{"compound": "Cu3Ni2Co2", "space_group": "C2/m, #12", "method": "PBEsol+DMFT", "electronic heat capacity coefficient γ [mJ/(mol K²)]": 99.82}